With r²SCAN, we obtain for NiPd6Pt2 [C2/m] an electronic density of states N(EF) with SO coupling of 1.24 per eV per atom. Calculations on Pd6Cu5Au [Cmmm] with r²SCAN yield an electronic density of states N(EF) with SO coupling of 0.55 per eV per atom. With r²SCAN, we obtain for Sc3Pt2Zn3 [P-62m] an electronic density of states N(EF) with SO coupling of 0.61 per eV per atom and a spin-orbit-corrected cohesive energy E_coh of 4.14 eV/atom. Calculations on TaNb2VN [P4/mmm] with r²SCAN yield an electronic density of states N(EF) with SO coupling of 0.42 per eV per atom and a spin-orbit-corrected cohesive energy E_coh of 6.54 eV/atom. Calculations on ZrTe5 [Cmcm] with r2SCAN+rVV10 yield an electronic density of states N(EF) with SO coupling of 0.016 per eV per atom. With r²SCAN, we obtain for MgCuSn [P-62m] an electronic density of states N(EF) with SO coupling of 0.28 per eV per atom. With r²SCAN, we obtain for Mg2CoSn2 [C2/c] an electronic density of states N(EF) with SO coupling of 0.51 per eV per atom. Calculations on ZrTaV2Ge2 [P4mm] with r²SCAN yield an electronic density of states N(EF) with SO coupling of 0.39 per eV per atom. With r²SCAN, we obtain for La4FeSn8 [Pmm2] an electronic density of states N(EF) with SO coupling of 0.41 per eV per atom. With r²SCAN, we obtain for LaAu2GaAl4 [P4/nmm] an electronic density of states N(EF) with SO coupling of 0.24 per eV per atom. Calculations on Ba2AuAl2 [C2/c] with r²SCAN yield an electronic density of states N(EF) with SO coupling of 0.58 per eV per atom. Calculations on La2NiPtN [P4/mmm] with r²SCAN yield an electronic density of states N(EF) with SO coupling of 0.65 per eV per atom and a spin-orbit-corrected cohesive energy E_coh of 5.45 eV/atom. With r2SCAN+rVV10, we obtain for ScHf3Te8 [R-3m] an electronic density of states N(EF) with SO coupling of 0.20 per eV per atom. Calculations on Ca4AuSn8 [Pmm2] with r²SCAN yield an electronic density of states N(EF) with SO coupling of 0.45 per eV per atom. Calculations on Sr2Au3Al4Sb [P-4m2] with r²SCAN yield an electronic density of states N(EF) with SO coupling of 0.41 per eV per atom. With r²SCAN, we obtain for Hf2RuPt [Cmcm] an electronic density of states N(EF) with SO coupling of 0.28 per eV per atom and a spin-orbit-corrected cohesive energy E_coh of 6.82 eV/atom. With r²SCAN, we obtain for ThMn4Al8 [I4/mmm] an electronic density of states N(EF) with SO coupling of 0.45 per eV per atom. With r²SCAN, we obtain for Ca2PtAl4Ge2 [I4/mmm] an electronic density of states N(EF) with SO coupling of 0.19 per eV per atom. Calculations on Ni8Au [I4/mmm] with r²SCAN yield an electronic density of states N(EF) with SO coupling of 1.28 per eV per atom. With r²SCAN, we obtain for Ca2FePt3Ge4 [P-4m2] an electronic density of states N(EF) with SO coupling of 0.39 per eV per atom. Calculations on Sc3CBi [Cmmm] with r²SCAN yield an electronic density of states N(EF) with SO coupling of 0.50 per eV per atom. Calculations on TaVCSe2 [P3m1] with r2SCAN+rVV10 yield an electronic density of states N(EF) with SO coupling of 0.19 per eV per atom. Calculations on HfCrC [P-62m] with r²SCAN yield an electronic density of states N(EF) with SO coupling of 0.27 per eV per atom and a spin-orbit-corrected cohesive energy E_coh of 5.93 eV/atom. With r²SCAN, we obtain for YRhIrSi2 [I-4m2] an electronic density of states N(EF) with SO coupling of 0.38 per eV per atom and a spin-orbit-corrected cohesive energy E_coh of 6.19 eV/atom. With r²SCAN, we obtain for Sc7Si2Te2 [Imm2] an electronic density of states N(EF) with SO coupling of 0.59 per eV per atom. With r²SCAN, we obtain for YMg5Sn6 [C2/m] an electronic density of states N(EF) with SO coupling of 0.38 per eV per atom. Calculations on Ta4CoC2 [Cmcm] with r²SCAN yield an electronic density of states N(EF) with SO coupling of 0.48 per eV per atom and a spin-orbit-corrected cohesive energy E_coh of 7.69 eV/atom. Calculations on SrPtGe [P213] with r²SCAN yield an electronic density of states N(EF) with SO coupling of 0.18 per eV per atom. Calculations on Sc5Ta [Amm2] with r²SCAN yield an electronic density of states N(EF) with SO coupling of 1.02 per eV per atom and a spin-orbit-corrected cohesive energy E_coh of 4.49 eV/atom. Calculations on HfTi2NbN4 [P2/m] with r²SCAN yield an electronic density of states N(EF) with SO coupling of 0.41 per eV per atom and a spin-orbit-corrected cohesive energy E_coh of 6.81 eV/atom. With r2SCAN+rVV10, we obtain for TlBi2 [P6/mmm] an electronic density of states N(EF) with SO coupling of 0.52 per eV per atom. Calculations on CuMnPtS4 [Imma] with r²SCAN yield an electronic density of states N(EF) with SO coupling of 0.08 per eV per atom and a spin-orbit-corrected cohesive energy E_coh of 4.05 eV/atom.